Calculations on Na2PbI4 (Cmmm) with DFT (PBEsol) yield a conventional cell volume of 526.6 Å³, a number of atoms in the cell of 14 and a volume per atom of 37.61 Å³.
Calculations on SrRu2Ga5 (Immm) with HSE06 hybrid DFT yield a volume of the unit cell (16 atoms) of 298.5 Å³.
With vdW-DF2, we obtain for sulfur dioxide (I4_1/amd) a volume of the unit cell of 153.3 Å³ and a number of formula units Z of 4.
Calculations on LiFeZr2O6 (R3) with MACE-MPA-0 (machine-learned potential) yield a volume of the conventional unit cell (hexagonal axes, 30 atoms) of 358.9 Å³.
With PET-OMAD-S (machine-learned potential), we obtain for Pb2CGe (R3m) a unit cell volume (hexagonal axes) of 295.0 Å³ and a number of atoms in the cell of 12.
With r2SCAN meta-GGA, we obtain for BiMg2O4 (Pmna) a unit cell volume (Z = 4) of 356.4 Å³.
With PBEsol+D3(BJ), we obtain for KAgCdSeS (P-1) (remark: doubtful: it relaxed to a cell whose proportions differ from the given one's by over 8%) a unit cell volume of 243.1 Å³ and a number of atoms in the cell of 10.
Calculations on chalcopyrite cadmium germanium arsenide (I-42d) with DFT-LDA yield a unit-cell volume of 392.2 Å³ and a number of atoms in the cell of 16.
Calculations on CsCl-type CoSi (Pm-3m) with DFT (PBE) yield a volume of the conventional unit cell of 21.78 Å³ and a number of formula units Z of 1.
With DFT (PBEsol), we obtain for GaBSb2 (R3m) a cell volume V (hexagonal axes) of 274.9 Å³ and a number of formula units Z of 3.
Calculations on ordered Zn0.5Cd0.5B2H8 (Cmm2) with DFT (PBEsol) yield a cell volume of 370.4 Å³ and a number of atoms in the cell of 44.
With r2SCAN meta-GGA, we obtain for In2CN (R-3m) a volume of the conventional unit cell (hexagonal axes, Z = 3) of 158.5 Å³.